DFT results

Formula & Space group & Functional & Remark & ΔE relative to P321 [meV atom⁻¹] \\
\hline
MoAl5 & R-3c, #167 & OFR2 & doubtful: it includes the strain energy of another functional's geometry & 2.52 \\